TiAgAl$_2$ in Fm$\bar{3}$m, #225 | PET-OMat-S (machine-learned potential) | volume of the unit cell (Z = 4): 262.2 Å³
LiHfPtGa in F-43m | r2SCAN | cell volume (Z = 4): 245.4 Å³